Rb₂Hg₂PdCl₈ [C2/m] was studied in r2SCAN+rVV10, where its E_hull equals 0.0 meV/atom, its atomisation energy per atom equals 2.71 eV/atom, its ρ equals 4.58 g/cm3 and its E_form (SOC) equals -1.314 eV/atom. Within HSE06 hybrid DFT, AgPdO₂ [Pmna] is found to have a calculated energy band gap of 1.42 eV. Within r2SCAN meta-GGA, the 151Eu Mössbauer parameters of K₂EuF₅ [Pnma] is found to have an isomer shift (IS) at the Eu site relative to EuF₃ of 2.0 mm/s. Within r2SCAN meta-GGA, Rh₃IrZn [C2/m] is found to have a formation energy of -0.11 eV/atom. TiNi₆Sb [P4/mmm] was studied in MACE-MPA-0 (machine-learned potential), where its Voigt–Reuss–Hill shear modulus equals 81.61 GPa, its Young's modulus E in the Hill approximation equals 211.4 GPa, its C11 equals 272.8 GPa, its C12 equals 127.0 GPa, its C13 equals 127.2 GPa and its C33 equals 240.5 GPa. Li₂GeS₃ [Cmc2₁] was studied in r2SCAN meta-GGA, where its cell volume per atom equals 20.4 Å^3/atom. Within r2SCAN meta-GGA, TiAuZn [P3̄m1] (lattice parameters set to TiRhZn values) is found to have a ⟨d_NN⟩ of 2.554 Å and an average of the 14 shortest interatomic distances from the Au site of 2.911 Å. LiTlGeF6 [F-43m] was studied in DFT (PBEsol), where its bulk elastic modulus equals 34 GPa. Pd₈Sn₂Bi [C2/m] was studied in DFT (PBEsol), where its formation energy equals -0.41 eV/atom. A vacancy on the O sublattice (V_O) in CaHfSiO₅ [C2/c] (crystallographic site 4e at (0, 0.09, 0.25), synthesis conditions most favoring the defect) was studied in r2SCAN with HSE06 band edges (remark: further charges may be stable), where its defect formation energy E^f for a mid-gap Fermi level equals 0.21 eV. Ba3GaI2 [C2/m] was studied in r2SCAN+rVV10, where its nearest-neighbour bond length d(Ba–Ga) equals 3.28 Å and its nearest-neighbour bond length d(Ba–I) equals 3.50 Å. LaYRh₆B₄ [Pmmm] was studied in r2SCAN meta-GGA, where its 4d orbital population per Rh atom (occupied states) equals 8.2, its barycentre of the filled part of the Rh 4d band referenced to the Fermi energy equals -3.27 eV, its 2p orbital population per B atom (occupied states) equals 2.4 and its barycentre of the filled part of the B 2p band referenced to the Fermi energy equals -4.23 eV.